Computed values

When Sr2YNbO6 in Pn-3 is calculated with DFT (r2SCAN), the VB1–VB2 splitting is 0.00 eV.
We ran r2SCAN+rVV10 on C12H18N4Se2 in C2/c and found that its VB1–VB2 splitting is 0.11 eV.